DFT results

DFT (r2SCAN) predicts that Zr3Ag [Imm2, #44] has an ω_p of 3.06 eV, a square root of the mean-square Fermi velocity of 2.69 ×10⁵ m/s, a ρ_0λ product of 15.6 ×10⁻¹⁶ Ω m², an ω_p,min of 2.94 eV, a maximum Drude plasma frequency of 3.27 eV and a best-axis ρλ of 13.6 ×10⁻¹⁶ Ω m².